Crystal, Space group, Method, Remark, Result
orthorhombic Dy3GaO6, "Cmc21, No. 36", r2SCAN, 4f moments left out, magnetic moment per formula unit 0.00 μB
monoclinic ZnSnNb2O8, "P2, No. 3", r2SCAN, -, magnetic moment per formula unit 0.00 μB
Cd2O(O2), P21/c, r2SCAN, -, magnetic moment 0.00 μB per formula unit
tetragonal CrBO4, "I-4, No. 82", MS1, another spin order may be lower, magnetic moment 1.00 μB per formula unit